Calculated properties

1. thallium antimony sulfide (P-1): r2SCAN magnetic moment 0.00 μB per formula unit
2. Y4CoPd (C2/c): r2SCAN magnetic moment 0.00 μB per formula unit